We ran r²SCAN on HfZr3CN3 in Pm-3m and found that its field gradient Vzz (Hf) is 0.00 ×10²¹ V/m², its field gradient Vzz (Zr) is -8.67 ×10²¹ V/m², its field gradient's asymmetry (Zr) is 0.00, its quadrupole coupling size (Zr) is 36.9 MHz, its highest NQR line (Zr) is 11.1 MHz and its field gradient Vzz (C) is 0.00 ×10²¹ V/m².

We ran r²SCAN+U on potassium chromite (KCrO2) in P63/mmc and found that its largest spin moment within a sphere is 2.47 μB and its best other order less best altermagnet is -0.3 meV per magnetic atom.